DFT results

Compound  Symmetry  Method  Cell volume [Å³]  Number of formula units Z
BiAlO₂Te  I4mm, no. 107  LDA  172.2  2